MgPb₄S₅ in I4, no. 79 | r2SCAN | unit cell volume: 503.2 Å³ | number of atoms in the cell: 20
Cu2MgGeSe4 in I-4 | r2SCAN+rVV10 | unit cell volume (Z = 2): 357.4 Å³ | volume per atom: 22.34 Å³